{"formula": "CoPd2Te2", "sg": "Ibam", "xc": "DFT-r2SCAN", "remark": "the magnetic order is undecided", "magnetic moment per formula unit [μB]": 0.00}
{"formula": "LuTh2Si6C2N9", "sg": "P4bm", "xc": "DFT-r2SCAN", "magnetic moment [μB/formula unit]": 0.00}